Simulation summary

[r2SCAN] cubic ZrPdPtAl (space group F-43m): minimum palladium–aluminum bond distance d_min = 2.79 Å, minimum zirconium–palladium bond distance d_min = 2.79 Å, minimum zirconium–platinum bond distance d_min = 2.79 Å
[r2SCAN] Cu3AsS4 (space group Pmn21), neutral As vacancy, As-rich: defect formation energy (no ionic relaxation) = 3.01 eV
[PBEsol] tetragonal AgCd2AlS4 (space group I-42m) (remark: doubtful): static ε_r = 9.2
[r2SCAN+rVV10 with HSE06 band edges] PtTeSe/PtSeTe van der Waals heterostructure: CBO (top layer − the bottom layer) = -0.555 eV
[r2SCAN] monoclinic SbAs2Se6 (space group C2/c): atomic volume = 26.5 A^3/atom
[r2SCAN+U] orthorhombic Sr3AcMn2O8 (space group Amm2) (remark: may be too low, without LO-TO splitting): frequency of the highest phonon mode = 571 cm^-1
[r2SCAN+U] orthorhombic Ni2P2O7 (nickel(II) pyrophosphate) (space group Fdd2): ρ_calc = 4.11 g/cm^3, decomposition energy (negative if stable) = 26 meV per atom [lab value: Ni2P2O7 (β, C2/m): density 4.1698 g/cm³ (single crystal, 853 K, X-ray density, high-temperature Weissenberg X-ray)]
[r2SCAN] tetragonal V2Rh9Cu (space group P4/mmm): real part of the dielectric constant at a wavelength of 633 nm = -30, absorptive part ε_2 of the complex permittivity for 633 nm light = 51
[r2SCAN+rVV10] Tl3TbBi2Te6 (space group C2/m) (remark: 4f levels left out): energy above the ground-state hull = 7 meV per atom, ρ_calc = 7.81 g/cm^3, heat of formation with spin-orbit effects included = -0.575 eV/atom
[r2SCAN] monoclinic FeCo3B4 (space group Pm): slope of ln(magnetic moment) vs. ln(volume) = 3.77, B = 291 GPa
[r2SCAN] triclinic Ac2AuIrO8 (space group P-1): atomic volume = 14.3 A^3/atom
[r2SCAN shifted to the HSE06 gap] monoclinic DyP5 (space group P21/m) (remark: 4f levels left out): calculated onset energy in excess of the band gap E_g = 0.72 eV, direct absorption edge (α = 10 μm⁻¹) = 2.30 eV, α_direct at λ = 589 nm = 7.8 per μm, theoretical maximum power conversion efficiency of a 0.5 μm thick solar cell from direct absorption = 10.8 %
[r2SCAN] orthorhombic ZrTaC (space group Pmmn): average interband contribution to Im(ε) in the 800–2500 nm range = 26
[TPSSh] monoclinic La2Se3 (lanthanum(III) selenide) (space group P21/m): median optical transition energy E_med = 5.158 eV
[r2SCAN] rhombohedral LiInSe2 (lithium indium selenide) (space group R-3m): ρ_calc = 5.35 g/cm^3, cohesive energy = 3.24 eV/atom [lab value: LiInSe2 (orthorhombic, Pna21): density 4.47 g/cm³]
[r2SCAN] trigonal CaLaCu2Ga2 (space group P-3m1): imaginary dielectric function ε_2 (interband only) at 3 eV = 7.1, imaginary dielectric function ε_2 (interband only) at 5 eV = 6.4
[r2SCAN] tetragonal Au2Al2Bi (space group I4/mmm): C11 = 121 GPa, C12 = 91.2 GPa, C13 = 73.2 GPa, C33 = 166 GPa, C44 = 42.2 GPa, C66 = 28.0 GPa
[PET-OMat-S (machine-learned potential)] orthorhombic VRuCoPd (space group Pmmm): bulk modulus B_0 = 211 GPa
[r2SCAN] tetragonal Mg4Pd5Ag (space group P4/mmm): atomic volume = 15.7 A^3/atom
[HSE06] Ge5SSe2Te2 (space group R3m): calculated lowest direct bandgap = 0.854 eV
[MS1] trigonal MgZn3Se2Te2 (space group P3m1), Sb(Zn) (next to 1 Se and 3 Te), 1 in 12 (remark: doubtful: it includes the strain energy of another functional's geometry): ΔE_sub = 2.64 eV
[r2SCAN] tetragonal BaSrGa2Sn2 (space group P4mm): near-Fermi-level density of states (DOS, window half-width ≈ 0.2 eV) = 0.550 states/eV per atom, directionally averaged bare plasma frequency = 4.348 eV, intraband plasma energy for polarisation parallel to the basal plane = 5.192 eV, Drude plasma frequency for light polarized along c = 1.677 eV, direction-averaged ρλ = 20.76 10⁻¹⁶ Ω m², ρλ perpendicular to the c-axis = 15.47 10⁻¹⁶ Ω m²
[r2SCAN] tetragonal TaAl2 (space group P4/mmm): atomic volume = 21.1 A^3/atom
[r2SCAN] tetragonal CePd2GaSi (space group P4/nmm), (101) surface: work function φ = 2.87 eV
[r2SCAN+U] monoclinic Ca2MnTaO6 (space group P21/c): energy above the ground-state hull = 6 meV per atom, ρ_calc = 5.86 g/cm^3, heat of formation with spin-orbit effects included = -3.086 eV/atom [lab value: CaMn0.5Ta0.5O3 (alloy, orthorhombic perovskite, Pnma): density 5.811 g/cm³ (X-ray density)]
[HSE06] orthorhombic Mg2Hg2S3Te (space group Cmmm): atomic volume = 21.6 A^3/atom
[r2SCAN+U+rVV10] trigonal Tl3Mn2GeCl9 (space group P-3m1): max. atomic-sphere spin moment m_s = 4.42 μB
[HSE06+BSE] Rb2Ag2HfSe4 (space group C222): R(589 nm) = 18.78 %, index of refraction at 589 nm = 2.530
[r2SCAN+rVV10] Td-WTe2(001) grown on hexagonal InN(0001)A: shortest nearest-neighbor distance across the interface = 2.02 Å, dipole-induced potential shift at the interface = 0.26 eV
[r2SCAN] Mo2Co3Ga (space group P63/mmc): reflection dip wavelength λ_dip = 430 nm, R at the reflectance dip = 55 %
[r2SCAN+rVV10] In2Ga2S3Te (space group Pm), Pb substituting for In (6-fold site), 1 in 8: total magnetic moment per cell = 1 μB, maximum spin magnetic moment on a single atom = 0.149 μB
[r2SCAN] monoclinic Li4Sr3Ge2N6 (space group C2/m), at 300 K: ω at 50% κ_ph accumulation (100 nm grains) = 80 cm^-1, ω at 90% κ_ph accumulation (100 nm grains) = 330 cm^-1